crystal, space group, theory, remark, result
hexagonal Al2SiB2, P63cm, r²SCAN, -, conventional cell volume 372.9 Å³; number of formula units Z 6
triclinic CuAgCdSiSe2Te2, P1, DFT-LDA, -, conventional cell volume 202.3 Å³; number of formula units Z 1; volume per atom 25.29 Å³
rhombohedral FeBr3, R-3, rev-vdW-DF2, not the ground state, conventional cell volume (hexagonal axes) 647.7 Å³; number of atoms in the cell 24
In2Zr4N5, P-3m1, r²SCAN, -, conventional cell volume (11 atoms) 165.1 Å³; volume per atom 15.01 Å³
hexagonal ZnTe, P6422, r²SCAN, -, conventional cell volume (Z = 3) 155.5 Å³
Sr2P2O5, Immm, r²SCAN, -, conventional cell volume (18 atoms) 352.3 Å³; volume per atom 19.57 Å³
trigonal CdHg3Zn4Te8, P3m1, r²SCAN, -, conventional cell volume 510.7 Å³; number of atoms in the cell 16; volume per atom 31.92 Å³
rhombohedral Zr2CS, R3m, OFR2, -, "conventional cell volume (hexagonal axes, 12 atoms) 183.1 Å³"
cubic CuPt2S4, Fd-3m, r²SCAN, -, conventional cell volume 989.0 Å³; number of formula units Z 8
R8 Si, R-3, DFT-LDA, -, "conventional cell volume (hexagonal axes, 24 atoms) 422.0 Å³; volume per atom 17.58 Å³"
cubic WRhCoCu, F-43m, GGA-PBEsol, -, conventional cell volume (16 atoms) 204.0 Å³
tetragonal Mo4RuOsSi2, P4mm, GGA-PBEsol, -, conventional cell volume 113.9 Å³; number of atoms in the cell 8; volume per atom 14.24 Å³
Cu3TlS6, Cmmm, MACE-MPA-0 (machine-learned potential), -, conventional cell volume 386.4 Å³; number of atoms in the cell 20
trigonal TaNb2CN2, P3m1, r²SCAN, -, conventional cell volume (6 atoms) 66.30 Å³
orthorhombic BeMgGe2N4, Ama2, HSE, -, conventional cell volume 334.2 Å³; number of formula units Z 4
monoclinic KRbAuBr3Cl, Pm, HISS, -, conventional cell volume (7 atoms) 246.2 Å³
cubic Pt2Pb, Fd-3m, r²SCAN+rVV10, -, conventional cell volume (Z = 8) 452.2 Å³
cubic AcNiO3, Pm-3m, r²SCAN+U, -, conventional cell volume (Z = 1) 59.60 Å³
monoclinic GaSe, C2/m, HSE06+D3, -, conventional cell volume 385.4 Å³; number of formula units Z 8; volume per atom 24.09 Å³
rhombohedral Ba2MgB6O12, R-3, SevenNet-0 (machine-learned potential), -, "conventional cell volume (hexagonal axes, 63 atoms) 757.5 Å³"
monoclinic Li2FeInO4, Pm, r²SCAN, -, conventional cell volume (8 atoms) 94.48 Å³
tetragonal Ti4IrAg3, P4/mmm, GGA-PBEsol, -, conventional cell volume (8 atoms) 129.6 Å³
monoclinic Rb2AgTlI4, P2/m, DFT-LDA, -, conventional cell volume (Z = 1) 302.8 Å³; volume per atom 37.85 Å³
fcc Au, -, TPSS, -, conventional cell volume (4 atoms) 69.85 Å³